Boltzmann equation in r²SCAN+rVV10 gives orthorhombic Ba2ThSe4 (space group Pbam, No. 55) a proportion of κ_lat due to interband phonon tunnelling at 300 K (r2SCAN with vdW interactions) of 4.51 %, a lattice thermal conductivity anisotropy ratio κ_max/κ_min at 300 K (BTE, r2SCAN) of 1.87, a minimum over directions of the lattice thermal conductivity κ_l at 300 K from r2SCAN Boltzmann transport of 1.77 W/mK, a mean relative phonon linewidth at 300 K (dispersion-corrected r2SCAN) of 1.5 % and a mean κ_lat at T = 300 K obtained by solving the phonon Boltzmann equation with r2SCAN force constants of 2.39 W/mK.